Simulation summary

## VCr3C4 (Pmmm)
PBE results
volume of the unit cell: 69.12 Å³
number of formula units Z: 1
volume per atom: 8.640 Å³

## SrPtAl3 (I4mm, No. 107)
vdW-DF3-opt1 results
unit-cell volume: 206.9 Å³
number of formula units Z: 2

## BaPb2P2O8 (R3m)
PBEsol results
cell volume V (hexagonal axes, Z = 3): 540.8 Å³
volume per atom: 13.87 Å³

## V2CN (P-6m2, No. 187)
PBEsol results
volume of the conventional unit cell (4 atoms): 40.06 Å³

## InAl4As4Sb (I-4m2, No. 119)
vdW-DF3-opt1 results
unit cell volume: 504.5 Å³
number of formula units Z: 2

## Sr2HgI4 (R-3m, No. 166)
vdW-DF2 results
volume of the unit cell (hexagonal axes, 21 atoms): 1052 Å³

## AlB3N4 (P-43m, No. 215)
PW91 results
cell volume (Z = 1): 56.62 Å³

## NaSc24Sb6N21 (P-31m, No. 162)
r2SCAN results
cell volume (Z = 1): 752.4 Å³
volume per atom: 14.47 Å³

## Sr2TiWN4 (P4mm, No. 99)
r2SCAN results
cell volume: 119.6 Å³
number of atoms in the cell: 8

## InGa4P5 (R3m, No. 160)
PBEsol results
conventional cell volume (hexagonal axes): 634.2 Å³
number of formula units Z: 3

## CaMoO4 (I4_1/amd, No. 141)
rMS-RPBEl results
unit cell volume (Z = 4): 380.4 Å³

## Ga2BiSbS4 (P2/m, No. 10)
r2SCAN results
unit cell volume: 183.4 Å³
number of atoms in the cell: 8

## GeSi7 (R3)
GFN1-xTB (tight binding) results
unit cell volume (hexagonal axes): 491.9 Å³
number of formula units Z: 3

## LaPb2NbO6 (Amm2)
MACE-MPA-0+D3(BJ) (machine-learned potential) results
cell volume V (Z = 2): 355.8 Å³
volume per atom: 17.79 Å³

## CrPt6Al (P4/mmm, No. 123)
MACE-MPA-0 (machine-learned potential) results
cell volume (8 atoms): 120.7 Å³

## ordered Sn0.25Si0.75S2 (C2, No. 5)
r²SCAN+rVV10 results
unit-cell volume (24 atoms): 556.1 Å³